Computed values

* La-Pt-Al compound La3Pt8Al in R3m: DFT-r2SCAN interband imaginary permittivity ε″ at 3 eV 16, interband imaginary permittivity ε″ at 5 eV 9.0
* Sr-Cu-Zn compound SrCu2Zn10 in Fmmm: DFT-r2SCAN interband imaginary permittivity ε″ at 3 eV 11, interband imaginary permittivity ε″ at 5 eV 4.1